Ta₂CSe₂ [P3m1]
functional: r²SCAN+rVV10
total magnetic moment per formula unit: 0.00 μB

Li2PtF6 [P-31m]
functional: r²SCAN+rVV10
total magnetic moment per formula unit: 0.00 μB